Computed values

r²SCAN+U gives Ba$_3$Co$_3$TeO$_{14}$P$_2$ (space group #150) a ⟨q$_{Bader}$⟩(Ba) of 1.67 e, a ⟨q$_{Bader}$⟩(Co) of 1.40 e, a ⟨q$_{Bader}$⟩(P) of 3.86 e, a ⟨q$_{Bader}$⟩(Te) of 3.41 e and a ⟨q$_{Bader}$⟩(O) of -1.45 e.
r2SCAN predicts that ZnAuTi$_4$N$_2$ (space group #187) has a ⟨q$_{Bader}$⟩(Ti) of 1.50 e, a ⟨q$_{Bader}$⟩(Au) of -1.19 e, a ⟨q$_{Bader}$⟩(Zn) of -0.95 e and a ⟨q$_{Bader}$⟩(N) of -1.92 e.
r2SCAN gives Fe$_4$ZrYSi$_4$ (space group #123) a ⟨q$_{Bader}$⟩(Y) of 1.63 e, a ⟨q$_{Bader}$⟩(Zr) of 1.62 e, a ⟨q$_{Bader}$⟩(Fe) of 0.04 e and a ⟨q$_{Bader}$⟩(Si) of -0.86 e.
r²SCAN+rVV10 predicts that Ag$_2$BaTe$_2$ (space group #139) has a ⟨q$_{Bader}$⟩(Ag) of 0.15 e, a ⟨q$_{Bader}$⟩(Ba) of 1.40 e and a ⟨q$_{Bader}$⟩(Te) of -0.85 e.
r2SCAN predicts that ZnAu$_2$Y (space group #166) has a ⟨q$_{Bader}$⟩(Y) of 1.83 e, a ⟨q$_{Bader}$⟩(Au) of -1.09 e and a ⟨q$_{Bader}$⟩(Zn) of 0.36 e.
r2SCAN predicts that Ti2Cr3Si (space group R-3m) has a ⟨q$_{Bader}$⟩(Ti) of 1.22 e, a ⟨q$_{Bader}$⟩(Cr) of -0.39 e and a ⟨q$_{Bader}$⟩(Si) of -1.28 e.
r2SCAN predicts that Fr2CO3·3H2O (space group P2/c) has a ⟨q$_{Bader}$⟩(Fr) of 0.92 e, a ⟨q$_{Bader}$⟩(H) of 0.62 e, a ⟨q$_{Bader}$⟩(C) of 2.31 e and a ⟨q$_{Bader}$⟩(O) of -1.31 e.
r2SCAN predicts that Rh$_3$Zr$_2$Mg (space group #123) has a ⟨q$_{Bader}$⟩(Mg) of 1.57 e, a ⟨q$_{Bader}$⟩(Zr) of 1.64 e and a ⟨q$_{Bader}$⟩(Rh) of -1.61 e.
r²SCAN+rVV10 gives C$_7$H$_4$BrF$_2$NO (space group #19) a ⟨q$_{Bader}$⟩(C) of 0.45 e, a ⟨q$_{Bader}$⟩(H) of 0.22 e, a ⟨q$_{Bader}$⟩(O) of -1.25 e, a ⟨q$_{Bader}$⟩(N) of -1.34 e, a ⟨q$_{Bader}$⟩(Br) of -0.04 e and a ⟨q$_{Bader}$⟩(F) of -0.68 e.
r²SCAN+U gives SrCu$_2$Se$_2$O$_6$Cl$_2$ (space group #4) a ⟨q$_{Bader}$⟩(Sr) of 1.69 e, a ⟨q$_{Bader}$⟩(Cu) of 1.22 e, a ⟨q$_{Bader}$⟩(Se) of 2.09 e, a ⟨q$_{Bader}$⟩(Cl) of -0.72 e and a ⟨q$_{Bader}$⟩(O) of -1.15 e.
r2SCAN gives yttrium molybdate (Y$_2$Mo$_3$O$_{12}$) (space group #15) a ⟨q$_{Bader}$⟩(Y) of 2.34 e, a ⟨q$_{Bader}$⟩(Mo) of 2.79 e and a ⟨q$_{Bader}$⟩(O) of -1.09 e.
r2SCAN gives Na$_3$Rb$_2$IO$_6$ (space group #12) a ⟨q$_{Bader}$⟩(Rb) of 0.83 e, a ⟨q$_{Bader}$⟩(Na) of 0.88 e, a ⟨q$_{Bader}$⟩(I) of 3.54 e and a ⟨q$_{Bader}$⟩(O) of -1.30 e.
r²SCAN+U predicts that Fe$_4$CoBi$_5$O$_{15}$ (space group #1) has a ⟨q$_{Bader}$⟩(Bi) of 1.94 e, a ⟨q$_{Bader}$⟩(Co) of 1.64 e, a ⟨q$_{Bader}$⟩(Fe) of 1.86 e and a ⟨q$_{Bader}$⟩(O) of -1.25 e.
r²SCAN+rVV10 predicts that C$_{26}$H$_{38}$Cl$_2$N$_2$O$_4$Ru$_2$ (space group #2) has a ⟨q$_{Bader}$⟩(N) of -0.89 e, a ⟨q$_{Bader}$⟩(H) of 0.05 e, a ⟨q$_{Bader}$⟩(Ru) of 1.11 e, a ⟨q$_{Bader}$⟩(C) of 0.15 e, a ⟨q$_{Bader}$⟩(O) of -1.18 e and a ⟨q$_{Bader}$⟩(Cl) of -0.64 e.
r²SCAN+rVV10 gives C$_5$H$_3$ClCuN$_2$O$_2$ (space group #7) a ⟨q$_{Bader}$⟩(Cu) of 1.14 e, a ⟨q$_{Bader}$⟩(C) of 0.81 e, a ⟨q$_{Bader}$⟩(O) of -1.23 e, a ⟨q$_{Bader}$⟩(N) of -1.30 e, a ⟨q$_{Bader}$⟩(H) of 0.17 e and a ⟨q$_{Bader}$⟩(Cl) of -0.64 e.
r²SCAN+U predicts that A-site-ordered perovskite Fe$_4$Cu$_3$SmO$_{12}$ has a ⟨q$_{Bader}$⟩(Sm) of 2.21 e, a ⟨q$_{Bader}$⟩(Cu) of 1.28 e, a ⟨q$_{Bader}$⟩(Fe) of 1.93 e and a ⟨q$_{Bader}$⟩(O) of -1.15 e.
r2SCAN predicts that AlCo$_2$La$_2$ (space group #15) has a ⟨q$_{Bader}$⟩(La) of 1.12 e, a ⟨q$_{Bader}$⟩(Co) of -1.19 e and a ⟨q$_{Bader}$⟩(Al) of 0.14 e.
r²SCAN+rVV10 predicts that C11H11CdN3O8 (space group P-1) has a ⟨q$_{Bader}$⟩(Cd) of 1.38 e, a ⟨q$_{Bader}$⟩(C) of 0.50 e, a ⟨q$_{Bader}$⟩(O) of -1.06 e, a ⟨q$_{Bader}$⟩(N) of -0.76 e and a ⟨q$_{Bader}$⟩(H) of 0.35 e.
r2SCAN gives TaNbB2 (space group Amm2) a ⟨q$_{Bader}$⟩(Ta) of 1.14 e, a ⟨q$_{Bader}$⟩(Nb) of 1.09 e and a ⟨q$_{Bader}$⟩(B) of -1.11 e.
r2SCAN gives Y3Zn4Sn4 (space group Immm) a ⟨q$_{Bader}$⟩(Y) of 1.60 e, a ⟨q$_{Bader}$⟩(Zn) of -0.27 e and a ⟨q$_{Bader}$⟩(Sn) of -0.93 e.
r2SCAN predicts that Pd$_7$Mg$_3$P$_2$ (space group #65) has a ⟨q$_{Bader}$⟩(Mg) of 1.62 e, a ⟨q$_{Bader}$⟩(Pd) of -0.65 e and a ⟨q$_{Bader}$⟩(P) of -0.16 e.
r²SCAN+U predicts that FeP$_2$O$_6$ (space group #15) has a ⟨q$_{Bader}$⟩(Fe) of 1.59 e, a ⟨q$_{Bader}$⟩(P) of 3.89 e and a ⟨q$_{Bader}$⟩(O) of -1.56 e.
r2SCAN predicts that GaCu$_2$LaSi (space group #129) has a ⟨q$_{Bader}$⟩(La) of 1.53 e, a ⟨q$_{Bader}$⟩(Cu) of -0.45 e, a ⟨q$_{Bader}$⟩(Ga) of -0.15 e and a ⟨q$_{Bader}$⟩(Si) of -0.49 e.
r2SCAN gives LiTlN$_2$O$_6$ (space group #15) a ⟨q$_{Bader}$⟩(Li) of 0.92 e, a ⟨q$_{Bader}$⟩(Tl) of 0.86 e, a ⟨q$_{Bader}$⟩(N) of 0.90 e and a ⟨q$_{Bader}$⟩(O) of -0.60 e.